Simulation summary

| Crystal | Functional | Remark | Result |
|---|---|---|---|
| PbSnO₃/Pb₀.₅Ca₀.₅HfO₃ interface, strained to PbSnO₃ (001) | a dielectric-dependent hybrid + SOC | this method failed a lab check: barrier for electrons | conduction band offset Ec(Ca₀.₅Pb₀.₅HfO₃) − Ec(PbSnO₃) 1.841 eV |
| ZnS0.6875Te0.3125/ZnS0.125Se0.875 on ZnS0.125Se0.875(001) | HSE06 + SOC | - | conduction band offset Ec(ZnS₀.₁₂₅Se₀.₈₇₅) − Ec(ZnS₀.₆₈₇₅Te₀.₃₁₂₅) -0.071 eV; valence band offset Ev(ZnS₀.₆₈₇₅Te₀.₃₁₂₅) − Ev(ZnS₀.₁₂₅Se₀.₈₇₅) 0.421 eV; computed bandgap of ZnS₀.₆₈₇₅Te₀.₃₁₂₅ 2.052 eV; computed bandgap of ZnS₀.₁₂₅Se₀.₈₇₅ 2.401 eV |
| Ga₀.₃₇₅In₀.₆₂₅P/GaP₀.₁₂₅As₀.₈₇₅ interface, strained to GaAs (001) | HSE06 + SOC | - | conduction band offset Ec(GaAs₀.₈₇₅P₀.₁₂₅) − Ec(In₀.₆₂₅Ga₀.₃₇₅P) 0.025 eV; valence band offset Ev(In₀.₆₂₅Ga₀.₃₇₅P) − Ev(GaAs₀.₈₇₅P₀.₁₂₅) -0.370 eV; computed bandgap of Ga0.375In0.625P 1.745 eV; computed bandgap of GaP0.125As0.875 1.401 eV |
| Ba0.5Pb0.5HfO3/LaInO3 on Ba0.5Pb0.5HfO3(001) | a dielectric-dependent hybrid + SOC | this method failed a lab check: barrier for electrons | conduction band offset Ec(LaInO₃) − Ec(Ba₀.₅Pb₀.₅HfO₃) -0.043 eV |